Cs2SiSe3 (C2/m, #12) by AMSET without the carriers' screening of phonons (r²SCAN's bands fitted to HSE06's, with spin-orbit coupling) => AMSET-calculated electron mobility μ_e at 900 K 1 cm²/Vs, AMSET-calculated power factor (PF) at 900 K, maximised over electron concentration 0.6 μW/(cm K²), AMSET thermopower at n = 10¹⁹ cm⁻³ and T = 900 K -460 μV K⁻¹, zT_max (n-type, 900 K, assumed κ_lat) 0.05, AMSET electron mobility along the second-best axis at 900 K 1 cm²/Vs, polar optical phonon scattering rate of electrons in the pure crystal at 900 K 1526.5 per ps